We ran a learned potential, harmonic, at constant volume, without any electrons' part, on a structure that the potential relaxed and DFT didn't on KLiSO4 (Pna21) and found that its harmonic heat capacity at 298 K by a learned potential is 116.9 J/(mol K).
When WMnNi₂ (I4/mmm, No. 139) is calculated with PBEsol+DMFT, the Sommerfeld constant is 30.948 mJ/(mol K²).
We ran a learned potential, harmonic, on a structure that the potential relaxed and DFT didn't on Ti₃Ru₃AsP₂ (P6̄2m, No. 189) and found that its upper-to-lower edge frequency ratio of the lowest phonon band gap (machine-learning potential, 1 if no gap) is 1.16, its ZPE (MLIP) is 42.0 meV per atom and its S_vib (298 K, MLIP) is 239.4 J/(mol K).
When Ba₂Au₅Al (I4mm, No. 107) is calculated with r²SCAN, the E_above_hull is 87 meV per atom, the atomisation energy per atom is 3.76 eV atom⁻¹, the N(E_F) is 0.37 per eV per atom, the unrenormalized Sommerfeld coefficient γ_0 is 7.04 mJ/(mol K²), the D_calc is 9.93 g/cm^3 and the DFT+SOC formation energy is -0.648 eV atom⁻¹.
When Nd₂MgNi₂ (P4/mbm, No. 127) is calculated with r²SCAN, the E_above_hull is 13 meV per atom, the N(E_F) is 0.69 per eV per atom, the unrenormalized Sommerfeld coefficient γ_0 is 8.05 mJ/(mol K²) and the D_calc is 6.59 g/cm^3.
We ran PBEsol+DMFT on CaMgCo₄ (F4̄3m, No. 216) and found that its Sommerfeld constant is 123.84 mJ/(mol K²).
We ran r²SCAN on Sr₂Mg₄InGe₃ (P4̄m2, No. 115) and found that its E_above_hull is 57 meV per atom, its atomisation energy per atom is 2.91 eV atom⁻¹, its N(E_F) is 0.23 per eV per atom, its unrenormalized Sommerfeld coefficient γ_0 is 5.4 mJ/(mol K²) and its D_calc is 4.13 g/cm^3.
When Ag₅GaSn (C2/c, No. 15) is calculated with r²SCAN, the E_above_hull is 38 meV per atom, the atomisation energy per atom is 2.89 eV atom⁻¹, the N(E_F) is 0.27 per eV per atom, the unrenormalized Sommerfeld coefficient γ_0 is 4.55 mJ/(mol K²), the D_calc is 9.42 g/cm^3 and the DFT+SOC formation energy is 0.029 eV atom⁻¹.